{"formula": "CaIn", "sg": "Pm-3m", "xc": "r2SCAN+rVV10", "volume of the unit cell [Å³]": 55.64, "number of atoms in the cell": 2}
{"formula": "Sc4GeSe3", "sg": "Cmmm", "xc": "DFT-r2SCAN", "unit cell volume (16 atoms) [Å³]": 330.0}
{"formula": "ZrU2", "sg": "P6/mmm", "xc": "DFT-PBEsol", "volume of the unit cell (Z = 1) [Å³]": 59.12, "volume per atom [Å³]": 19.71}
{"formula": "chalcopyrite CuTlS2", "xc": "r2SCAN+rVV10", "unit cell volume [Å³]": 351.0, "number of atoms in the cell": 16}
{"formula": "Zn2Cd3Te5", "sg": "I-4m2", "xc": "DFT-r2SCAN", "unit cell volume [Å³]": 649.6, "number of atoms in the cell": 20}
{"formula": "Na10KCsAs4", "sg": "C2/m", "xc": "DFT-PBEsol", "volume of the unit cell [Å³]": 1010, "number of formula units Z": 2}
{"formula": "V8Rh7AlO32", "sg": "C2/m", "xc": "DFT-r2SCAN", "unit cell volume (Z = 2) [Å³]": 1137}
{"formula": "Zn3Cd5S7Se", "sg": "P3m1", "xc": "PET-OMat-S (machine-learned potential)", "cell volume V [Å³]": 389.0, "number of atoms in the cell": 16}
{"formula": "Zn5Mg3Ge4", "sg": "P-43m", "xc": "r2SCAN-L", "unit-cell volume [Å³]": 227.5, "number of atoms in the cell": 12, "volume per atom [Å³]": 18.95}
{"formula": "NbAgRb2S4", "sg": "Fddd", "xc": "DFT-r2SCAN", "volume of the unit cell (Z = 8) [Å³]": 1930}
{"formula": "Hf3Ru2Co", "sg": "P4/mmm", "xc": "r2SCAN+rVV10", "volume of the unit cell (Z = 1) [Å³]": 97.19}
{"formula": "Bi2Tl6Cs", "sg": "P4/mmm", "xc": "r2SCAN+rVV10", "conventional cell volume [Å³]": 310.4, "number of formula units Z": 1}
{"formula": "Zn3CaSr2", "sg": "P4/mmm", "xc": "SevenNet-0 (machine-learned potential)", "unit cell volume (6 atoms) [Å³]": 170.9}
{"formula": "zinc-blende AlAs", "sg": "F-43m", "xc": "DFT-PBEsol", "unit cell volume [Å³]": 182.7, "number of atoms in the cell": 8}
{"formula": "PdIr2Y4", "sg": "C2/m", "xc": "PET-OMat-S (machine-learned potential)", "unit cell volume (Z = 2) [Å³]": 322.8, "volume per atom [Å³]": 23.06}
{"formula": "CeSF (cerium fluorosulfide)", "sg": "P63/mmc", "xc": "DFT-PBEsol", "volume of the unit cell (Z = 2) [Å³]": 107.6}
{"formula": "Ba2SiVS6", "sg": "P-3m1", "xc": "DFT-PBE", "conventional cell volume (10 atoms) [Å³]": 227.2}
{"formula": "Mg3Cu4TeO8", "sg": "R-3m", "xc": "DFT-HSE06", "unit-cell volume (hexagonal axes) [Å³]": 569.3, "number of formula units Z": 3, "volume per atom [Å³]": 11.86}
{"formula": "Mg3ZnS4", "sg": "Cm", "xc": "PET-OMAD-S (machine-learned potential)", "unit cell volume [Å³]": 347.1, "number of atoms in the cell": 16}
{"formula": "AuCuNi2Te8", "sg": "C2/m", "xc": "DFT-r2SCAN", "unit cell volume [Å³]": 598.4, "number of atoms in the cell": 24}
{"formula": "UAsS", "sg": "P4/nmm", "xc": "DFT-PBEsol", "conventional cell volume [Å³]": 114.5, "number of atoms in the cell": 6}
{"formula": "Hg3STe2", "sg": "Cm", "xc": "DFT-r2SCAN", "unit cell volume [Å³]": 386.3, "number of formula units Z": 2}
{"formula": "ZnCo2Si", "sg": "Fm-3m", "xc": "DFT-r2SCAN", "unit cell volume [Å³]": 173.1, "number of formula units Z": 4, "volume per atom [Å³]": 10.82}
{"formula": "A15 OsNb3", "sg": "Pm-3n", "xc": "DFT (LDA)", "volume of the conventional unit cell (8 atoms) [Å³]": 131.1}
{"formula": "CdCs2Ge3S8", "sg": "P212121", "xc": "DFT-r2SCAN", "unit cell volume [Å³]": 1676, "number of formula units Z": 4}
{"formula": "NiPdSr2As4", "sg": "Pm", "xc": "MACE-MPA-0 (machine-learned potential)", "volume of the conventional unit cell (Z = 1) [Å³]": 170.4}
{"formula": "W6Ta", "sg": "R-3m", "xc": "MACE-MPA-0 (machine-learned potential)", "unit cell volume (hexagonal axes, Z = 3) [Å³]": 342.4}
{"formula": "Ga3Al2P4As", "sg": "R3m", "xc": "GFN1-xTB (tight binding)", "unit-cell volume (hexagonal axes, 30 atoms) [Å³]": 666.9}
{"formula": "RbK2H2F", "sg": "I4/mmm", "xc": "DFT-PBEsol", "unit cell volume [Å³]": 262.7, "number of formula units Z": 2, "volume per atom [Å³]": 21.89}
{"formula": "Mn6HfSi6", "sg": "P6/mmm", "xc": "DFT-r2SCAN", "unit cell volume (13 atoms) [Å³]": 167.3, "volume per atom [Å³]": 12.87}
{"formula": "LiBiSe2", "sg": "Fd-3m", "xc": "r2SCAN+rVV10", "unit cell volume [Å³]": 1530, "number of formula units Z": 16, "volume per atom [Å³]": 23.90}
{"formula": "SnGe", "sg": "Imm2", "xc": "GFN1-xTB (tight binding)", "volume of the unit cell [Å³]": 453.0, "number of formula units Z": 8}